According to r2SCAN, tetragonal Cr2 Tl1 in I4/mmm, no. 139 has a cell volume V (6 atoms) of 89.38 Å³ and a volume per atom of 14.90 Å³. According to PET-OMAD-S (machine-learned potential), orthorhombic Nb1 Si4 Ti3 in Pmmm, no. 47 has a cell volume V of 116.4 Å³, a number of formula units Z of 1 and a volume per atom of 14.55 Å³. According to r2SCAN, cubic rubidium aluminate in Fd-3m, no. 227 has a cell volume V (Z = 8) of 516.8 Å³. According to r2SCAN, AgBiO3 in Pnn2 has a cell volume V (60 atoms) of 921.0 Å³. At the PBE0 level, monoclinic Ba15 Ca1 F24 O4 in Cm, no. 8 shows a cell volume V of 1855 Å³ and a number of formula units Z of 2. According to r2SCAN+rVV10, tetragonal Mg2 S1 Se1 in P4/mmm, no. 123 has a cell volume V of 75.30 Å³ and a number of formula units Z of 1. According to HSE12s, SrCaHg2Sn2 in P3m1 has a cell volume V of 167.4 Å³ and a number of formula units Z of 1. At the PBEsol level, tetragonal Ga4 Pd1 Sc5 in P4/mmm, no. 123 shows a cell volume V (10 atoms) of 180.2 Å³ and a volume per atom of 18.02 Å³. At the r2SCAN+rVV10 level, triclinic Ga2 Ge1 Te4 in P1, no. 1 shows a cell volume V of 1896 Å³, a number of formula units Z of 9 and a volume per atom of 30.09 Å³. At the vdW-DF3-opt2 level, tetragonal Cu1 F1 S1 Sr1 in P4/nmm, no. 129 shows a cell volume V (8 atoms) of 132.5 Å³. At the PBEsol level, tetragonal Ag5 Br4 F1 in I4/mmm, no. 139 shows a cell volume V (Z = 2) of 452.1 Å³. At the PBEsol level, orthorhombic Ge1 Pd1 Si1 in Pnma, no. 62 shows a cell volume V of 197.6 Å³ and a number of formula units Z of 4.